Simulation summary

* orthorhombic Zr5Ge2Bi2 (space group No. 64): r2SCAN, harmonic, at constant volume constant-volume heat capacity at 298 K (r2SCAN, harmonic approximation) 214.2 J/(mol K)
* triclinic Ti2O(PO4)2·2H2O (space group No. 2): r2SCAN+rVV10, harmonic, at constant volume constant-volume heat capacity at 298 K (r2SCAN, harmonic approximation) 279 J/(mol K)